First-principles data

compound, space group, method, result
Cu8HgCd15In7BS32, No. 1, HSE06, cell volume 1480 Å³; number of formula units Z 1; volume per atom 23.13 Å³
Hf2ZrNbN4, No. 187, GGA-PBEsol, cell volume 89.96 Å³; number of atoms in the cell 8
CdSe, I-43m, PET-MAD-S 1.6 (machine-learned potential), cell volume (Z = 8) 589.2 Å³
MgNi12Ga3, No. 123, r²SCAN, cell volume 179.8 Å³; number of atoms in the cell 16